DFT results

Compound, Symmetry, Theory, avg. Im ε_inter for λ from 800 to 2500 nm
V3Mn4Co, P4/mmm, r²SCAN, 36